Computed values

Compound  Space group  observed  Functional  Result
Hg1 Na2 Se2  I4/mmm, tetragonal  -  r2SCAN+rVV10  theoretical bandgap 1.41 eV
Tl$_3$PS$_4$ (thallium tetrathiophosphate)  Pnma, orthorhombic  density 6.04 g/cm³ (K3PS4 type, X-ray density, X-ray diffraction)  r2SCAN+rVV10  hull distance 0.0 meV per atom; cohesive energy E$_c$ 3.38 eV per atom; density 6.06 g cm⁻³; formation energy with SOC -0.456 eV per atom
Bi2 Ca1 O4  Fd$\bar{3}$m, cubic  -  MACE-MPA-0+D3(BJ) (machine-learned potential)  bulk modulus B$_0$ 106 GPa
NbNi9Ga2  P4/mmm  -  r2SCAN meta-GGA  R at λ = 450 nm 60 %; R at λ = 550 nm 63 %; R at λ = 633 nm 65 %; R at λ = 650 nm 67 %